We ran r²SCAN on Tl2Zn3TcF12 [R-3m] and found that its Js is 0.12 T.